r2SCAN+rVV10 predicts that a-TiNbTaOx (Ti:Nb:Ta = 51:35:14) (remark: a learned potential made the glass) has a vibrational entropy at 300 K of 2.21 k_B per atom and a zero-point energy of 73.3 meV/atom. r2SCAN+rVV10 gives a-Ga–Si–Se (10 at.% Ga, 28 at.% Si and 62 at.% Se) (remark: a learned potential made the glass) a vibrational entropy at 300 K of 4.20 k_B per atom and a zero-point energy of 37.6 meV/atom. r2SCAN gives Fe–Co–B metallic glass (65 at.% Fe, 24 at.% Co and 11 at.% B) (remark: a learned potential made the glass) a vibrational entropy at 300 K of 3.22 k_B per atom and a zero-point energy of 43.4 meV/atom. r2SCAN+rVV10 gives a-SiC (atomic ratio Si:C = 36:64, mass density 2.861 g cm⁻³) (remark: a learned potential made the glass) a vibrational entropy at 300 K of 1.087 k_B per atom and a zero-point energy of 118 meV/atom. r2SCAN+rVV10 predicts that amorphous Si70B24Al6 oxynitride with 17% N (remark: a learned potential made the glass; the cells have voids) has a vibrational entropy at 300 K of 1.55 k_B per atom and a zero-point energy of 111 meV/atom. r2SCAN+rVV10 predicts that amorphous Sb53Te22S18Se7 (remark: a learned potential made the glass) has a vibrational entropy at 300 K of 5.47 k_B per atom and a zero-point energy of 21.9 meV/atom. r2SCAN+rVV10 gives a-Si-B-O-N (cation ratio Si:B = 80:20, N/(N+O) = 0.5) (remark: a learned potential made the glass) a vibrational entropy at 300 K of 1.35 k_B per atom and a zero-point energy of 113 meV/atom. r2SCAN+rVV10 gives a-Hf-Si-O-N (cation ratio Hf:Si = 75:25, N/(N+O) = 0.16) (remark: a learned potential made the glass) a vibrational entropy at 300 K of 2.27 k_B per atom and a zero-point energy of 76.8 meV/atom.